Computed values

Task: estimate the PET-OMat-S (machine-learned potential) result for ordered Si0.5Ge0.5 in Imm2, no. 44.
Answer: unit-cell volume (8 atoms) 185.4 Å³

Q: What does GGA-PBEsol give for Cs2TlSb3 in P6_3/mmc, no. 194?
A: The volume of the conventional unit cell (12 atoms) is 442.6 Å³.

Task: estimate the r²SCAN result for BiReO5 in P2_12_12_1, no. 19.
Answer: volume of the unit cell (Z = 4) 501.8 Å³

Q: What does r²SCAN give for MgPd2Si in Cmcm?
A: The unit-cell volume is 244.3 Å³, the number of formula units Z is 4 and the volume per atom is 15.27 Å³.

Q: What does r2SCAN+rVV10 give for Ba2AgSb in Fm-3m, no. 225?
A: The unit cell volume is 563.4 Å³, the number of formula units Z is 4 and the volume per atom is 35.21 Å³.

Q: What does r²SCAN give for K2LaIrO6 in Fm-3m, no. 225?
A: The volume of the unit cell (Z = 4) is 616.8 Å³.

Q: What does r²SCAN give for NbSiC in P4/nmm, no. 129?
A: The cell volume (6 atoms) is 71.18 Å³.

Task: estimate the HISS result for Nb2V3Mo in R-3m, no. 166.
Answer: volume of the unit cell (hexagonal axes) 274.3 Å³ and number of atoms in the cell 18

Task: estimate the CHGNet 0.3.0 (machine-learned potential) result for ordered In0.6Ga0.4As in I-4m2, no. 119.
Answer: cell volume V (20 atoms) 544.7 Å³

Task: estimate the r²SCAN result for ScW2B6 in R-3m.
Answer: unit cell volume (hexagonal axes, 27 atoms) 242.7 Å³

Q: What does r2SCAN+rVV10 give for NaCo2InS4 in P-3m1, no. 164?
A: The unit cell volume is 155.0 Å³ and the number of formula units Z is 1.

Q: What does mBEEF give for KInH2F4 in I422, no. 97?
A: The cell volume is 237.5 Å³ and the number of formula units Z is 2.

Task: estimate the GGA-PBEsol result for CaLa in P-3m1, no. 164.
Answer: unit-cell volume 150.9 Å³ and number of atoms in the cell 4

Q: What does GGA-PBEsol give for Pt7Ag4 in C2/m, no. 12?
A: The unit-cell volume (22 atoms) is 340.4 Å³.

Q: What does rVV10 give for YInI4 in C2/m?
A: The cell volume is 511.6 Å³, the number of formula units Z is 2 and the volume per atom is 42.64 Å³.

Q: What does r²SCAN give for YbMgSn in P-62m?
A: The unit-cell volume is 232.5 Å³ and the number of atoms in the cell is 9.

Task: estimate the PET-OMAD-S (machine-learned potential) result for In2B3NAs4 in R3m.
Answer: cell volume (hexagonal axes, Z = 3) 480.4 Å³

Task: estimate the optB88-vdW result for ZrTiC2 in Pmmn.
Answer: unit-cell volume (8 atoms) 92.40 Å³

Task: estimate the r2SCAN+U+rVV10 result for CoWO3(CO3) in P2_1/c, no. 14.
Answer: unit cell volume 375.5 Å³, number of atoms in the cell 36 and volume per atom 10.43 Å³

Task: estimate the r2SCAN+rVV10 result for C14H8N2S2 in P21/c.
Answer: volume of the unit cell 553.8 Å³ and number of atoms in the cell 52

Task: estimate the PET-OMat-S (machine-learned potential) result for CsGeTaS5 in P-1, no. 2.
Answer: unit-cell volume (Z = 2) 475.5 Å³

Task: estimate the PET-MAD-S 1.6 (machine-learned potential) result for Ca2Mg2AsS2Cl in Imm2.
Answer: unit cell volume 349.5 Å³ and number of atoms in the cell 16

Q: What does SG4 give for PdIrGeSi in P4mm, no. 99?
A: The unit-cell volume (Z = 1) is 57.99 Å³ and the volume per atom is 14.50 Å³.

Task: estimate the PBE+U result for K2Mn2Si2O7 in P-31m, no. 162.
Answer: unit cell volume 163.5 Å³ and number of formula units Z 1